Simulation summary

At the r2SCAN+rVV10 level, Ca₂GeS₄ [No. 62] (calculated at 300 K) shows a cubic forces at classical thermal displacements percent of harmonic of 19, a four phonon percent of heat carrying phonons scattering of 9 and a tunnelling percent of conductivity of 8.

At the DFT (r2SCAN) level, Al₃BP₄ [No. 25] shows a lowest optical phonon at the zone centre (negative if imaginary) of 131.1 cm⁻¹, a mean lattice thermal conductivity at 300 K of 51.50 W/(m K) and a mean lattice thermal conductivity at 300 K with a single isotope of each element of 51.70 W/(m K).